First-principles data

Crystal	Space group	Case	Method	Result
brucite MgH2O2	P-3m1	+3% biaxial strain in the (0001) plane, other dimensions held	PBE+D3(BJ)	energy relative to the unstrained cell 8.154 meV/atom; mean in-plane stress, positive in tension 5.602 GPa
Bi₂Co₂LaO₇	Cmc2₁, #36	-	PBE+U	largest spin moment on one atom 2.440 μB